DFT-r2SCAN predicts that the point defect S_O in double perovskite Ba₂ScSbO₆ (site fraction 1/24) has a substitutional energy of 4.2 eV.
r2SCAN+rVV10 shifted to the HSE06 gap gives C₆H₆N₂O [P2₁/c, #14] a n(0) of 1.78, an electronic dielectric constant of 3.16, a refractive index at 589 nm of 1.82, a Δn(λ → ∞) of 0.380, an optical anisotropy Δn (589 nm) of 0.417 and an Abbe number V_d of 26.
r2SCAN+U predicts that AlTi₂VO₆ [P1, #1] has a mean vibrational wavenumber of the Al sublattice of 401 cm⁻¹, a mean vibrational wavenumber of the Ti sublattice of 290 cm⁻¹, a mean vibrational wavenumber of the V sublattice of 263 cm⁻¹ and a mean vibrational wavenumber of the O sublattice of 453 cm⁻¹.
r2SCAN with HSE06 band edges gives the point defect Alᵢ in Al₃BC₃ [P6₃cm, #185] a (0/-1) CTL above the VBM of 1.85 eV, a (0/-1) CTL below the CBM of 0.73 eV, a (-1/-2) CTL above the VBM of 2.26 eV and a (-1/-2) CTL below the CBM of 0.31 eV.